Simulation summary

Q: What does r²SCAN give for Ba2YCu2InO7 (P4/mmm)?
A: The me* in the ab plane is 0.64 m0.

Q: What does r2SCAN+rVV10 give for SrCa5Te6 (No. 12)?
A: The conduction-band effective mass at 5° from [101] is 0.36 m0 and the electron effective mass perpendicular to that direction is 0.37 m0.